DFT results

Calculations on As3Fe4Ge [Pm, No. 6] with r2SCAN meta-GGA yield a Fe 3d partial density of states at the Fermi level per eV per Fe atom of 0.77, a Ge 4s partial density of states at the Fermi level per eV per Ge atom of 0.036, a Ge 4p partial density of states at the Fermi level per eV per Ge atom of 0.16, an As 4s partial density of states at the Fermi level per eV per As atom of 0.030 and an As 4p partial density of states at the Fermi level per eV per As atom of 0.14.

With r2SCAN meta-GGA, we obtain for Na3S6TiU2 [C2/m, No. 12] a U 6d partial density of states at the Fermi level per eV per U atom of 0.16, a U 5f partial density of states at the Fermi level per eV per U atom of 0.74, a Ti 3d partial density of states at the Fermi level per eV per Ti atom of 0.94 and a S 3p partial density of states at the Fermi level per eV per S atom of 0.049.

With r2SCAN meta-GGA, we obtain for Mg2P2Pd3 [C2/m, No. 12] a Pd 4d partial density of states at the Fermi level per eV per Pd atom of 0.25 and a P 3p partial density of states at the Fermi level per eV per P atom of 0.53.

With r2SCAN meta-GGA, we obtain for B20Ni21Sn [Pm-3m, No. 221] a Ni 3d partial density of states at the Fermi level per eV per Ni atom of 0.72, a Sn 5s partial density of states at the Fermi level per eV per Sn atom of 0.35, a Sn 5p partial density of states at the Fermi level per eV per Sn atom of 0.026 and a B 2p partial density of states at the Fermi level per eV per B atom of 0.21.

With r2SCAN+rVV10, we obtain for AgSeTe2 [I4/mmm, No. 139] an Ag 4d partial density of states at the Fermi level per eV per Ag atom of 0.14, a Te 5s partial density of states at the Fermi level per eV per Te atom of 0.024, a Te 5p partial density of states at the Fermi level per eV per Te atom of 0.58 and a Se 4p partial density of states at the Fermi level per eV per Se atom of 0.46.

Calculations on In2Sn2Sr [P-3m1, No. 164] with r2SCAN meta-GGA yield a Sr 4d partial density of states at the Fermi level per eV per Sr atom of 0.11, an In 5s partial density of states at the Fermi level per eV per In atom of 0.091, an In 5p partial density of states at the Fermi level per eV per In atom of 0.087, a Sn 5s partial density of states at the Fermi level per eV per Sn atom of 0.021 and a Sn 5p partial density of states at the Fermi level per eV per Sn atom of 0.19.

With r2SCAN meta-GGA, we obtain for Cu2GaPt [P21/m, No. 11] a Cu 3d partial density of states at the Fermi level per eV per Cu atom of 0.093, a Pt 5d partial density of states at the Fermi level per eV per Pt atom of 0.22, a Ga 4s partial density of states at the Fermi level per eV per Ga atom of 0.054 and a Ga 4p partial density of states at the Fermi level per eV per Ga atom of 0.32.

With r2SCAN meta-GGA, we obtain for Ca3Li2N6 [Pmma, No. 51] a Ca 3d partial density of states at the Fermi level per eV per Ca atom of 0.22 and a N 2p partial density of states at the Fermi level per eV per N atom of 0.29.

Calculations on Cu7Ag [C2/m] with r2SCAN meta-GGA yield a Cu 3d partial density of states at the Fermi level per eV per Cu atom of 0.10 and an Ag 4d partial density of states at the Fermi level per eV per Ag atom of 0.054.

With r2SCAN meta-GGA, we obtain for Ba3Ga8Pt3 [Immm, No. 71] a Ba 5d partial density of states at the Fermi level per eV per Ba atom of 0.26, a Pt 5d partial density of states at the Fermi level per eV per Pt atom of 0.14, a Ga 4s partial density of states at the Fermi level per eV per Ga atom of 0.041 and a Ga 4p partial density of states at the Fermi level per eV per Ga atom of 0.23.

Calculations on CuRuY2 [P4/mmm, No. 123] with r2SCAN meta-GGA yield an Y 4d partial density of states at the Fermi level per eV per Y atom of 0.67, a Ru 4d partial density of states at the Fermi level per eV per Ru atom of 0.52 and a Cu 3d partial density of states at the Fermi level per eV per Cu atom of 0.10.

Calculations on AgAl5 [Pmmm, No. 47] with r2SCAN meta-GGA yield an Ag 4d partial density of states at the Fermi level per eV per Ag atom of 0.088 and an Al 3p partial density of states at the Fermi level per eV per Al atom of 0.26.

With r2SCAN meta-GGA, we obtain for YMg5Ag2 [Immm] an Y 4d partial density of states at the Fermi level per eV per Y atom of 1.31 and an Ag 4d partial density of states at the Fermi level per eV per Ag atom of 0.035.

Calculations on Hf3Ir3GaGe2 [P-62m] with r2SCAN meta-GGA yield a Hf 5d partial density of states at the Fermi level per eV per Hf atom of 0.46, an Ir 5d partial density of states at the Fermi level per eV per Ir atom of 0.32, a Ga 4s partial density of states at the Fermi level per eV per Ga atom of 0.006, a Ga 4p partial density of states at the Fermi level per eV per Ga atom of 0.17, a Ge 4s partial density of states at the Fermi level per eV per Ge atom of 0.012 and a Ge 4p partial density of states at the Fermi level per eV per Ge atom of 0.079.

Calculations on B2ErOs [Pnma, No. 62] with r2SCAN meta-GGA yield an Er 5d partial density of states at the Fermi level per eV per Er atom of 0.22, an Os 5d partial density of states at the Fermi level per eV per Os atom of 0.74 and a B 2p partial density of states at the Fermi level per eV per B atom of 0.18.

Calculations on Ba4SrAl5Ge [P-6m2] with r2SCAN meta-GGA yield a Ba 5d partial density of states at the Fermi level per eV per Ba atom of 0.21, a Sr 4d partial density of states at the Fermi level per eV per Sr atom of 0.15, an Al 3p partial density of states at the Fermi level per eV per Al atom of 0.22, a Ge 4s partial density of states at the Fermi level per eV per Ge atom of 0.004 and a Ge 4p partial density of states at the Fermi level per eV per Ge atom of 0.38.

Calculations on Au2La6NPd [P21/c, No. 14] with r2SCAN meta-GGA yield a La 5d partial density of states at the Fermi level per eV per La atom of 0.93, a La 4f partial density of states at the Fermi level per eV per La atom of 0.088, a Pd 4d partial density of states at the Fermi level per eV per Pd atom of 0.11, an Au 5d partial density of states at the Fermi level per eV per Au atom of 0.058 and a N 2p partial density of states at the Fermi level per eV per N atom of 0.077.

Calculations on Fe2GaNi2 [R-3m, No. 166] with r2SCAN meta-GGA yield a Fe 3d partial density of states at the Fermi level per eV per Fe atom of 0.75, a Ni 3d partial density of states at the Fermi level per eV per Ni atom of 0.99, a Ga 4s partial density of states at the Fermi level per eV per Ga atom of 0.048 and a Ga 4p partial density of states at the Fermi level per eV per Ga atom of 0.33.

Calculations on Ga12ScY3 [P4/mmm, No. 123] with r2SCAN meta-GGA yield an Y 4d partial density of states at the Fermi level per eV per Y atom of 0.46, a Sc 3d partial density of states at the Fermi level per eV per Sc atom of 0.60, a Ga 4s partial density of states at the Fermi level per eV per Ga atom of 0.12 and a Ga 4p partial density of states at the Fermi level per eV per Ga atom of 0.27.

Calculations on LaRu2Sn2 [I4/mmm, No. 139] with r2SCAN meta-GGA yield a La 5d partial density of states at the Fermi level per eV per La atom of 0.56, a La 4f partial density of states at the Fermi level per eV per La atom of 0.064, a Ru 4d partial density of states at the Fermi level per eV per Ru atom of 0.55, a Sn 5s partial density of states at the Fermi level per eV per Sn atom of 0.034 and a Sn 5p partial density of states at the Fermi level per eV per Sn atom of 0.19.

Calculations on Ag2RhSr3 [Pnma, No. 62] with r2SCAN meta-GGA yield a Sr 4d partial density of states at the Fermi level per eV per Sr atom of 0.61, a Rh 4d partial density of states at the Fermi level per eV per Rh atom of 0.59 and an Ag 4d partial density of states at the Fermi level per eV per Ag atom of 0.045.

Calculations on Ca2IrRhSb2 [Ibam, No. 72] with r2SCAN meta-GGA yield a Ca 3d partial density of states at the Fermi level per eV per Ca atom of 0.34, a Rh 4d partial density of states at the Fermi level per eV per Rh atom of 0.69, an Ir 5d partial density of states at the Fermi level per eV per Ir atom of 0.50, a Sb 5s partial density of states at the Fermi level per eV per Sb atom of 0.013 and a Sb 5p partial density of states at the Fermi level per eV per Sb atom of 0.38.

Calculations on GaLa2Rh4Sn3 [P-4m2, No. 115] with r2SCAN meta-GGA yield a Sn 5p partial density of states at the Fermi level per eV per Sn atom of 0.47.

Calculations on La3Ni2Cu2Ge2Si2 [Immm] with r2SCAN meta-GGA yield a Si 3p partial density of states at the Fermi level per eV per Si atom of 0.41.